Calculated properties

Sn2ZnSc2 in No. 127 / r2SCAN / electrons per atom (filled shells, Sc 3d) 2.0 / band centre from the Fermi level (filled shells, Sc 3d) -1.75 eV / electrons per atom (filled shells, Zn 3d) 10 / band centre from the Fermi level (filled shells, Zn 3d) -7.74 eV / electrons per atom (filled shells, Sn 5s) 1.4 / band centre from the Fermi level (filled shells, Sn 5s) -8.15 eV
YPTeS3 in No. 2 / r²SCAN+rVV10 / electrons per atom (filled shells, Y 4d) 1.7 / electrons per atom (filled shells, P 3p) 2.9 / electrons per atom (filled shells, Te 5s) 1.8 / band centre from the valence band top (filled shells, Te 5s) -10.23 eV / electrons per atom (filled shells, Te 5p) 4.3 / band centre from the valence band top (filled shells, Te 5p) -1.73 eV
Pd9Fe2Ti in No. 123 / r2SCAN / electrons per atom (filled shells, Ti 3d) 2.7 / band centre from the Fermi level (filled shells, Ti 3d) -2.59 eV / electrons per atom (filled shells, Fe 3d) 6.3 / band centre from the Fermi level (filled shells, Fe 3d) -4.19 eV / electrons per atom (filled shells, Pd 4d) 9.3 / band centre from the Fermi level (filled shells, Pd 4d) -3.02 eV
MgSb2O6 in P42/mnm / r2SCAN / electrons per atom (filled shells, Sb 5s) 0.7 / band centre from the valence band top (filled shells, Sb 5s) -8.48 eV / electrons per atom (filled shells, Sb 5p) 1.1 / band centre from the valence band top (filled shells, Sb 5p) -4.97 eV / electrons per atom (filled shells, O 2p) 5.1 / band centre from the valence band top (filled shells, O 2p) -2.71 eV
PtIr7 in No. 225 / r2SCAN / electrons per atom (filled shells, Ir 5d) 7.8 / band centre from the Fermi level (filled shells, Ir 5d) -3.89 eV / electrons per atom (filled shells, Pt 5d) 8.7 / band centre from the Fermi level (filled shells, Pt 5d) -4.75 eV
Ga2CuCa in No. 166 / r2SCAN / electrons per atom (filled shells, Cu 3d) 9.7 / band centre from the Fermi level (filled shells, Cu 3d) -3.34 eV / electrons per atom (filled shells, Ga 4s) 1.3 / band centre from the Fermi level (filled shells, Ga 4s) -6.10 eV / electrons per atom (filled shells, Ga 4p) 2.6 / band centre from the Fermi level (filled shells, Ga 4p) -2.59 eV
Ca6Ge2ON in No. 225 / r2SCAN / electrons per atom (filled shells, Ge 4s) 1.7 / band centre from the Fermi level (filled shells, Ge 4s) -7.14 eV / electrons per atom (filled shells, Ge 4p) 4.2 / band centre from the Fermi level (filled shells, Ge 4p) -0.78 eV / electrons per atom (filled shells, O 2p) 5.4 / band centre from the Fermi level (filled shells, O 2p) -3.98 eV
Ga2ScLa2 in No. 12 / r2SCAN / electrons per atom (filled shells, Ga 4s) 1.2 / band centre from the Fermi level (filled shells, Ga 4s) -5.83 eV / electrons per atom (filled shells, Ga 4p) 2.4 / band centre from the Fermi level (filled shells, Ga 4p) -1.25 eV